| formula | space group | system | theory | remark | result |
|---|---|---|---|---|---|
| NpCm2N4 | Pbam, orthorhombic | - | r²SCAN shifted to the HSE06 gap | - | calculated optical absorption onset relative to E_g 1.25 eV; direct optical absorption onset E_onset at 10 μm⁻¹ 2.47 eV; direct optical absorption coefficient α at λ = 589 nm 1.4 per μm; ideal PCE at 0.5 μm absorber thickness (direct transitions only) 7.0 % |
| Na2YAgBr6 | R3 | - | LDA | doubtful | harmonic average of the effective mass of holes over crystal directions 3.643 m_0 |
| K3LiP2O7 | C2221, orthorhombic | - | r²SCAN | - | hole effective mass along [001] 6.8 m_0; hole effective mass along [010] 25 m_0; effective hole mass parallel to a 28 m_0 |
| barium aluminum oxide (BaAl4O7) | Pmn21, orthorhombic | - | r²SCAN | - | calculated bandgap energy 5.1 eV |
| TaNb3AsN3 | Pmm2, orthorhombic | - | HSE | - | ΔE_f -0.9 eV/atom |
| magnesium palladium hydride (Mg2PdH4) | I4/mmm, tetragonal | - | r²SCAN | - | density of states within about 0.2 eV of the Fermi energy 0.114 states/eV per atom |
| rubidium chromium selenide (Rb2CrSe3) | Cmcm, orthorhombic | - | r²SCAN+rVV10 | - | V_zz(Rb) 4.04 ×10²¹ V/m²; electric field gradient asymmetry η at the rubidium nucleus 0.63; size of the Rb NMR quadrupolar coupling C_Q 13.0 MHz; Rb NQR frequency ν_NQR (highest line) 6.94 MHz; V_zz(Cr) 5.35 ×10²¹ V/m²; electric field gradient asymmetry η at the chromium nucleus 0.09 |
| K2SrP4O12 | I-4, tetragonal | K_Sr | r²SCAN with HSE06 band edges | further charges may be stable | ZPL of the conduction-band-to-defect transition (initial charge state 0) 5.61 eV; Franck–Condon shift for electron capture at charge 0 1.52 eV; mean phonon energy ħω for electron capture at q = 0 84 meV; lower limit on the Huang–Rhys factor for electron capture by a center of charge 0 18.1; classical CC-diagram barrier to nonradiative electron trapping by a defect of charge 0 2.75 eV; luminescence band maximum for radiative capture of an electron by the defect with charge 0 4.09 eV |